When non-crystalline SiNbTaPbOx (Si:Nb:Ta:Pb = 34:33:28:5) is calculated with r2SCAN+rVV10 (remark: a learned potential made the glass), the constant-volume specific heat (harmonic approximation, 500 K) is 0.504 J g⁻¹ K⁻¹ and the constant-volume specific heat (harmonic approximation, 600 K) is 0.527 J g⁻¹ K⁻¹.
When non-crystalline C₃H (density 2.478 g/cm³) is calculated with r2SCAN+rVV10 (remark: a learned potential made the glass), the constant-volume specific heat (harmonic approximation, 500 K) is 1.41 J g⁻¹ K⁻¹ and the constant-volume specific heat (harmonic approximation, 600 K) is 1.63 J g⁻¹ K⁻¹.